r²SCAN gives B$_2$BaMgO$_5$ (No. 14) an E$_{hull}$ of 0.0 meV per atom, a crystal binding energy relative to isolated atoms of 6.30 eV per atom and a volumetric mass density of 3.95 g/cc.
HSEsol predicts that C$_7$H$_9$NO$_2$Se (No. 1) has a calculated VBM–CBM gap of 5.16 eV.
a dielectric-dependent hybrid + SOC predicts that the β-Al$_{1.5}$In$_{0.5}$O$_3$–β-In$_{0.25}$Ga$_{1.75}$O$_3$ heterointerface, strained to β-Ga$_2$O$_3$ (010) has a conduction band offset of β-In$_{0.25}$Ga$_{1.75}$O$_3$ with respect to β-Al$_{1.5}$In$_{0.5}$O$_3$ of -1.07 eV, a calculated energy gap of β-Al$_{1.5}$In$_{0.5}$O$_3$ of 6.08 eV and a calculated energy gap of β-In$_{0.25}$Ga$_{1.75}$O$_3$ of 4.85 eV.
r²SCAN gives BeCN2 (I-4m2) a maximum Pockels coefficient r$_{max}$ of 0.42 pm/V, a largest product of the cubed refractive index and the Pockels coefficient of 2.82 pm/V and a maximum n³r/ε with ε along the applied field of 0.61 pm/V.
HSE predicts that CuLa$_4$Mn$_3$O$_{12}$ (No. 2) has a maximum magnitude of the atomic-sphere moment μ(Mn) of 3.42 μB and a maximum magnitude of the atomic-sphere moment μ(Cu) of 0.76 μB.
r2SCAN+U gives manganese selenite (No. 14) an electron band mass of 4.30 m_0.
r2SCAN+rVV10 gives AcPdScTe$_3$ (No. 11) a DOS at the Fermi level (SOC included) of 0.05 per eV per atom.
r2SCAN+rVV10 gives BrCl$_2$ILi$_4$ (No. 31) a hole effective mass along a of 0.63 m_0, a m$_h$* along c of 7.0 m_0 and a m*$_h$,b of 12 m_0.
r²SCAN predicts that GeLu$_2$O$_5$ (No. 15) (temp. 600 K) has a lattice thermal conductivity κ$_L$ of 1.6 W/mK, an isotopically pure lattice thermal conductivity of 1.6 W/mK, a κ$_{ph}$ with boundary scattering for 100 nm grains of 1.4 W/mK, a lattice heat diffusivity of 0.55 mm²/s, a C$_V$ of 2.83 MJ/(m³ K) and an anharmonic phonon line width in % of frequency (heat-capacity-weighted average) of 5.1.
r²SCAN gives Ac$_2$CN$_2$S$_2$ (No. 12) (remark: without LO-TO splitting) a highest-frequency Γ mode without LO–TO splitting of 2016 cm^-1.
r²SCAN gives Al$_3$Au$_4$InLa$_2$ (No. 115) an Au–Al nearest-neighbor distance of 2.51 angstrom, an Au–In nearest-neighbor distance of 2.72 angstrom and a La–Au nearest-neighbor distance of 3.40 angstrom.
HSE06+BSE gives AlCl6Y (C2) ((001) biaxial strain, ε = -1%) a binding energy E$_{bind}$ of the lowest momentum-direct exciton of 1.403 eV, an optical gap (lowest bright exciton) of 4.800 eV and a n$_{BSE}$(589 nm) of 1.896.
r2SCAN with HSE06 band edges predicts that the Pt/Ge(111) metal-semiconductor junction has an electron Schottky barrier of 0.660 eV and a hole Schottky barrier of -0.00735 eV. In experiments on Pt on Ge, the Schottky barrier for electrons is 0.57 eV (n-type, ideality factor 1.08, I-V).
GGA-PBEsol gives Ag$_6$Cu$_6$La (No. 71) a shear modulus of elasticity of 38 GPa and an E of 103 GPa.
GGA-PBEsol predicts that NaInSe2 (P-3m1) (-3% biaxial strain in the (0001) plane, other dimensions held) has a wavenumber of the lowest-lying optical phonon at the Brillouin zone centre (negative if imaginary) of 113.7 cm^-1.
r2SCAN+rVV10 predicts that Sr4Ir (Cmce) has a shear modulus of elasticity of 10.0 GPa, an E of 25.0 GPa, a Poisson's ratio σ of 0.25, a volumetric mass density of 4.09 g/cc, a bulk modulus of 16.7 GPa and a universal anisotropy index (5G_V/G$_R$ + K$_V$/K$_R$ − 6) of 0.59.
r2SCAN + SOC predicts that electrons in BiIn2S4 (Imma) (remark: The undoped crystal's own electrons and holes change the coefficient by 10 μV/K or more up to 10²¹ per cm³ at 300 K, up to 10²¹ at 600 K and up to 10²¹ at 900 K, and the second set's often at heavier doping and lower temperature too. Those values hang on the overlap, and on giving electrons and holes the same relaxation time. r2SCAN can close a real gap. HSE06 gives these bands no gap) has a maximum power factor divided by relaxation time at 300 K of 0.16 ×10¹⁰ W/(m K² s), a maximum power factor divided by relaxation time at 600 K of 0.67 ×10¹⁰ W/(m K² s) and a maximum power factor divided by relaxation time at 900 K of 1.6 ×10¹⁰ W/(m K² s).
r2SCAN and HSE06 gives INpO$_5$ (No. 33) a vibrational frequency with the highest IR intensity of 730 cm^-1, an absolute infrared intensity of the most intense band of 1084 km/mol, a total IR intensity of 5197 km/mol and a largest ω$_{LO}$ among the polar modes of 874 cm^-1.
HSE06 + SOC gives In4Se3S (P63mc) an undoped Seebeck coefficient at 900 K in the density-of-states scattering model of -681 μV/K.
HSE gives a neutral Pd vacancy defect in Al$_4$Ga$_2$PdY (No. 123) (32-site supercell) a density of states within about 0.4 eV of the Fermi energy of 0.191 states/eV per atom.
GGA-PBEsol gives MAX-phase GaV2C (uniaxial strain ε = -0.5% along [1-100]) an average volume per atom of 11.6 A^3/atom.
r²SCAN gives Ir$_3$MnNp$_2$ (No. 166) a 5d orbital population per Ir atom (occupied states) of 7.9 and a centroid of the occupied Ir 5d PDOS (E$_F$ = 0) of -3.09 eV.
r2SCAN shifted to the HSE06 gap gives MgO$_6$PuRh (No. 163) an index of refraction at 589 nm for light polarized perpendicular to the c-axis of 3.85 and a refractive index along the c axis at 589 nm of 2.89.
r²SCAN predicts that MnCmOTe$_2$ (No. 12) has a Mn-projected spin moment magnitude from a calculation with spin-orbit coupling of 3.94 μB, a magnitude of the Cm spin magnetic moment with spin-orbit coupling of 6.15 μB and a net spin moment μ$_S$ from a spin-orbit calculation of 4.14 μB per formula unit.